Calculated properties

When Si3Ge2Sn (P1) is calculated with PBEsol, the calculated E_gap (HOMO-LUMO) is 0.000 eV. We ran r2SCAN with hybrid band edges on GaN covered by a-LaPO4 (remark: a learned potential made the glass; this method failed a lab check: barrier for electrons) and found that its ΔE_c (insulator relative to the semiconductor) is 3.285 eV. We ran r²SCAN on anduoite (ruthenium diarsenide) and found that its average frequency weighted by the Ru partial VDOS is 209 cm^-1 and its average frequency weighted by the As partial VDOS is 209 cm^-1. When Fe2Pt9In (P4/mmm) is calculated with r²SCAN, the largest local spin moment inside an integration sphere is 3.62 μ_B. We ran r2SCAN with HSE06 band edges on a F atom occupying an O lattice site (F_O) in inverse spinel dizinc stannate (Imma) (Wyckoff position 8h (0, 0.02, 0.23), at the chemical potential limit most favourable to the defect) and found that its defect formation energy E^f for a mid-gap Fermi level is -0.81 eV. We ran EV93 on wurtz-stannite Cu2CdSiSe4 and found that its calculated largest energy gap near the Fermi level is 0.865 eV and its calculated E_gap (HOMO-LUMO) is 0.865 eV. When Ba2MgHfS5 (Cmc2_1) is calculated with r2SCAN+rVV10, the elastic constant C44 is 27.8 GPa, the elastic constant C55 is 31.1 GPa and the elastic constant C66 is 32.8 GPa. When I4/mmm Pt2Si(101) on P4/mmm MnPd(110) is calculated with r2SCAN+rVV10, the work of separation is 2.93 J m⁻², the shortest film–substrate distance is 2.49 Å and the work function of the film minus that of the substrate is 0.930 eV.